Calculations on LiF (100)/SrS2 (112) with r2SCAN+rVV10 yield a W_sep of 0.499 J m⁻², a minimum distance across the interface d_min of 2.38 Å and an interface dipole barrier of -1.06 eV.
With DFT-r2SCAN, we obtain for Hf4AuC2As (space group P-6m2) an EFG Vzz (As) of -3.06 ×10²¹ V/m², an EFG asymmetry parameter η at the As site of 0.00, an absolute value of the nuclear quadrupole coupling constant of arsenic of 23.0 MHz and a position of the highest-frequency peak in the arsenic NQR spectrum of 11.5 MHz.
Calculations on Na2AlF5 (space group Cmcm) with DFT-r2SCAN yield an E_hull of 39 meV atom⁻¹, a crystal binding energy relative to isolated atoms of 4.71 eV atom⁻¹ and a calculated density of 2.58 g/cm³.
Calculations on Sc2Ag2Cu2InGa (space group P-4m2) with DFT-r2SCAN yield an electronic DOS in a window of about ±0.2 eV centered on the Fermi energy of 0.348 states/eV per atom, an elastic constant C11 of 168.9 GPa, an elastic constant C12 of 49.76 GPa, an elastic constant C13 of 95.50 GPa, an elastic constant C33 of 122.3 GPa and an elastic constant C44 of 56.45 GPa.
Calculations on K3Tl3MgBr8 (space group R-3m) with r2SCAN + spin-orbit coupling yield a VB spin splitting of 0.00 meV, a coefficient α of the SOC-induced valence-band spin splitting of 0.00 eV Å, a conduction band spin-splitting energy of 0.00 meV and a CB spin-splitting coefficient α of 0.00 eV Å.
Calculations on C9H12O5 (space group P2_1) with r2SCAN+rVV10 shifted to the HSE06 gap yield a photon energy hν at the 1 per micron onset of direct absorption of 6.63 eV, a calculated absorption edge offset above Eg of 0.31 eV, a photon energy hν at the 10 per micron onset of direct absorption of 7.84 eV, a coefficient of direct absorption for 589 nm light of 0.00 per μm and an ideal solar cell efficiency for a 0.5 μm thick absorber with direct absorption only of 0.0 %.
Calculations on YOBr on GeI2 with HSE06 with r2SCAN's spin-orbit shift yield a calculated band gap Eg of GeI2 of 2.66 eV and a calculated band gap Eg of YOBr of 5.89 eV.
With r2SCAN shifted to the HSE06 gap + spin-orbit coupling, we obtain for K3Bi2InS6 (space group C2/m) a refractive index n for 589 nm light polarised normal to (001) of 2.79, an index of refraction for a-polarized light (589 nm) of 3.25 and a nb(589 nm) of 3.25.
With Ziman's formula (on r2SCAN's electron-phonon coupling, with PBEsol's spin-orbit correction), we obtain for Nb2WSi2 (space group P4/mbm) (spin-orbit: if heavy) a relative increase in electron-phonon resistivity with temperature at 300 K in r²SCAN (spin-orbit correction included, if any) of 0.375 % per K.
With HISS, we obtain for TaFeCoSi (space group F-43m) an electronic DOS in a window of about ±0.4 eV centered on the Fermi energy of 0.180 states/eV per atom, an electron spin polarization in an energy window around EF of 16.48 % and a largest on-site spin moment of 1.393 μB.
Calculations on PuAmO3 (space group Pnma) with DFT-HSE06 (remark: HSE06 closes the semilocal gap, though in our runs on magnetic salts it nearly always widened so narrow a gap, so its electrons may have settled in another state) yield a calculated band gap of 0.00 eV.
With r2SCAN with hybrid band edges, we obtain for amorphous Ti0.7Hf0.3O2 on GaN (remark: a learned potential made the glass; this method failed a lab check: barrier for electrons) an electron injection barrier of 0.823 eV.
With DFT-r2SCAN, we obtain for CaNpVO6 (space group C2/c) an electron DOS mass mde of 22 m_0, a 300 K effective density of conduction-band states NC of 2.6e+21 cm^-3, a spacing of the two lowest conduction bands in the spin channel of the CBM of 0.00 eV, a hole density-of-states effective mass of 24 m_0, an effective density of states in the valence band at 300 K of 3e+21 cm^-3 and a VB1–VB2 splitting in the spin channel of the VBM of 0.00 eV.
With DFT-r2SCAN, we obtain for Y3ScO6 (space group Ia-3) an E_hull of 29 meV atom⁻¹, a crystal binding energy relative to isolated atoms of 7.19 eV atom⁻¹ and a calculated density of 4.79 g/cm³.
With r2SCAN+rVV10, we obtain for Ba4Sb2O (space group I4mm) (remark: without LO-TO splitting) a top zone-centre optical mode of 216 cm^-1.
In experiments on Ba2Si3O8 (P21/c), the density is 3.93 g/cm³. With DFT-r2SCAN, we obtain for dibarium trisilicate (space group P2_1/c) a G-modulus of 34.1 GPa, a Young's modulus of 86.8 GPa, a Poisson's ratio of 0.27, a calculated density of 3.95 g/cm³, a bulk modulus of 63.3 GPa and a universal anisotropy index (5G_V/GR + KV/KR − 6) of 0.25.
Calculations on Ba2MgO3 (space group C2/c) with r2SCAN shifted to the HSE06 gap yield a long-wavelength refractive index of 1.88, a high-frequency dielectric constant ε∞ of 3.53, a refractive index at 589 nm of 1.91, a Δn (long-wavelength limit) of 0.014, an optical anisotropy Δn (589 nm) of 0.015 and an Abbe coefficient of 36.
Calculations on ScTi13N16 (space group P4/mmm) with DFT-r2SCAN yield a formation energy of -1.81 eV atom⁻¹.
With DFT-r2SCAN, we obtain for UNi2Si2 (space group I4/mmm) a lightness in the CIE L*a*b* color space of 75, an a* coordinate in CIELAB color space of -1, a b* (CIELAB color) of 12 and a chroma C* of 12.
With DFT-r2SCAN, we obtain for the (110) surface of Fe3Co8Si5 (space group Pm-3m) a specific surface energy of 2.08 J m⁻².
Calculations on Ti2Co2CuAl5 (space group P4/mbm) with DFT-r2SCAN yield an interband ε2 at 0.5 eV of 57, an interband ε2 at 0.75 eV of 44, an interband ε2 at 1 eV of 42, an interband ε2 at 1.25 eV of 50, an interband ε2 at 1.5 eV of 38 and an interband ε2 at 2 eV of 22.
With r2SCAN with HSE06 band edges, we obtain for a substitutional Cl impurity at the O site in Na2Sb4O7 (space group C2/c) (site 8f at 0.21 0.32 0.04) (remark: further charges may be stable) a ZPL position for hole capture by a center of charge -1 of 2.20 eV, a Franck–Condon relaxation energy on hole trapping by the -1 charge state of 0.88 eV, a mean phonon energy ħω for hole capture at q = -1 of 46 meV, a lower bound on the electron–phonon coupling strength (Huang–Rhys S) for hole capture at defect charge -1 of 19.1, a classical barrier for nonradiative hole capture in charge state -1 of 0.50 eV and a luminescence band maximum for radiative capture of a hole by the defect with charge -1 of 1.32 eV.
Calculations on Cs3SiF7 (space group P4/mbm) with DFT-r2SCAN yield a high-frequency dielectric constant ε∞ of 2.17, a phonon contribution to the static permittivity of 5.14, a real part of the refractive index of 1.47, an optical birefringence of 0.005, a below-gap reflectance of 0.036 and a clamped-ion polarisability of 14.1 Å³ per formula unit.
With DFT-PBEsol, we obtain for TiPtNiZn (space group I-4m2) (-1.5% uniaxial strain along [100]) (remark: without LO-TO splitting) a top zone-centre optical mode of 283 cm^-1.